Compound  Space group  Method  Remark  Result
orthorhombic SrAg2GeS4  I222, #23  HSE06+D3  -  magnetic moment per formula unit 0.00 μB
hexagonal V5Pt3N  P6_3/mcm, #193  r²SCAN  -  net moment 0.00 μB/formula unit
tetragonal MgTa2O6  P4_2/mnm, #136  r2SCAN+rVV10  -  total magnetization 0.00 μB per formula unit
orthorhombic Tl2NiFeF7  Imma, #74  PBE+U  another spin order may be lower  magnetic moment 3.00 μB per formula unit
Fe6CoIr5  Immm  r²SCAN  -  magnetic moment per formula unit 26.63 μB
villiaumite (NaF)  -  DFT-LDA  -  total magnetic moment 0.00 μB per formula unit
Mg2ScMoO6  C2/m  HSE  doubtful; another spin order may be lower  total spin moment 1.0 μB/formula unit
tetragonal HfCu4Al8  I4/mmm, #139  r²SCAN  -  total magnetic moment 0.00 μB per formula unit
trigonal SrPa2O6  P-31m, #162  r²SCAN  -  total magnetization 0.00 μB per formula unit
CdI2-type TiTe2  -  vdW-DF3-opt2  -  total magnetic moment per formula unit 0.00 μB
orthorhombic PdCoAuIn  Pmmm, #47  PBEsol+SOC  another spin order may be lower  total magnetic moment per formula unit 1.08 μB
Rh3Ni  I4/mmm  GGA-PBEsol  -  total magnetic moment per formula unit 0.69 μB
cubic MnFeRh2  Fm-3m, #225  GGA-PBEsol  doubtful  total magnetic moment per formula unit 8.62 μB
TaWNi2B2  P21/m  r²SCAN  -  total magnetic moment 0.00 μB/formula unit
half-Heusler YPtSb  -  r²SCAN  -  total spin moment per formula unit 0.00 μB
tetragonal ReMn2O6  P4_2/mnm, #136  PBE+U  -  net moment 9.0 μB/formula unit
triclinic Ca2CrCl6  P-1, #2  r2SCAN+rVV10  -  magnetic moment 0.00 μB per formula unit
CuFeF6  R-3  r²SCAN  -  total spin moment per formula unit 3.00 μB
orthorhombic CsCuSe  Cmcm, #63  r2SCAN+rVV10  -  magnetic moment per formula unit 0.00 μB
monoclinic Zn3HfO5  Pc, #7  r²SCAN  -  magnetic moment per formula unit 0.00 μB
rhombohedral BeCl2  R3m, #160  r2SCAN+rVV10  -  total magnetic moment 0.00 μB per formula unit
HfV2O  Cmmm  HSE  doubtful: it relaxed to a cell whose proportions differ from the given one's by over 8%; another spin order may be lower  total magnetization 0.96 μB per formula unit
tetragonal PbMgAu2S4  I-4, #82  r2SCAN+rVV10  -  total spin moment per formula unit 0.00 μB
tetragonal SrAu2Zn4  P4_2/mnm, #136  r²SCAN  -  total magnetic moment 0.00 μB per formula unit